Calculations on K3Cs5Cl8 [#166] with r2SCAN+rVV10 yield an ab-plane effective electron mass of 0.44 mₑ and an electron m* (∥ c) of 0.46 mₑ.
Calculations on Zr2CoGe2 [C2/m] with r2SCAN meta-GGA yield a compression modulus of 147 GPa.